{"formula": "MoS6Se2Ti3", "sg": "C2/m, monoclinic", "xc": "r2SCAN meta-GGA", "average distance from the Ti site to its 6 nearest neighbors [Å]": 2.456}